[r2SCAN meta-GGA] CoW2P3 in C2/m: ρλ along the worst axis = 34.3 ×10⁻¹⁶ Ω m²
[r2SCAN+U+rVV10] FeCoHoCl7 in P-1: mean atomic volume = 25.5 Å³ per atom
[r2SCAN+U] GaMoO3 in C2/c: hull distance = 92 meV/atom, mass per unit volume = 5.46 g/cm3
[r2SCAN+U] MgCo3P8O24 in C2: incompressibility = 70 GPa
[r2SCAN+rVV10] Sn2Te3 in R-3m: N(EF) including spin-orbit coupling = 0.44 per eV per atom
[DFT (PBEsol)] BaLa2Cu in P4mm: Debye temperature from elastic wave velocities = 164.6 K
[r2SCAN shifted to the HSE06 gap] NpPaK2N4 in P2/m: static index of refraction (electronic only) = 2.38, optical permittivity ε_opt = 5.68, RI at 589 nm = 2.59, birefringence Δn at long wavelengths = 0.552, birefringence value (Δn) at λ = 589 nm = 0.663, energy at which direct absorption first reaches 1 per micrometre = 2.47 eV
[r2SCAN+rVV10] PbSnPoSe in R3m: n(Pb 6s) per atom summed over filled states = 1.9, VBM-referenced center of mass of the occupied Pb 6s partial DOS = -8.13 eV, n(Pb 6p) per atom summed over filled states = 1.8, n(Sn 5s) per atom summed over filled states = 1.9, VBM-referenced center of mass of the occupied Sn 5s partial DOS = -6.21 eV, n(Sn 5p) per atom summed over filled states = 1.9
[r2SCAN meta-GGA] Cu2SrSe4 in I4_1/a, +1.2% isotropic strain within the (001) plane: cell length a = 7.821 Å, cell parameter along the c axis = 11.36 Å, mass per unit volume = 5.073 g/cm3, mean NN distance = 2.463 Å, shortest bond length from Se to its first coordination sphere = 2.345 Å, longest Se–X distance (X = first-shell neighbor) = 2.418 Å
[r2SCAN+rVV10 with HSE06 band edges] Ba2GeS4 in Pnma, v_S, 4c (0.19, 0.25, 0.41) (remark: further charges may be stable; The perfect crystal gains by a distortion that a defect or a carrier set off in another calculation, so it is probably unstable at 0 K, and these numbers are for the undistorted form; From another starting structure this defect rearranged the whole cell, so a lower form exists, its energies are upper limits, and its levels may be wrong): emission FWHM at 300 K for electron capture in charge state +1 = 0.56 eV
[MEAM (force field)] FeSi-type AlPt, uniaxial ε_[111] = +3.6%, ε⊥ = 0: lowest ω_opt(Γ) (< 0 if imaginary) = 28.80 cm^-1
[r2SCAN meta-GGA] TlRuMgTh2 in P2_1/m: absolute value of eQV_zz/h at the ruthenium nucleus = 202 MHz, highest zero-field quadrupole resonance frequency of the Ru nuclei = 59.4 MHz, EFG tensor eigenvalue Vzz for Tl = 24.6 ×10²¹ V/m², asymmetry parameter of the electric field gradient at Tl = 0.33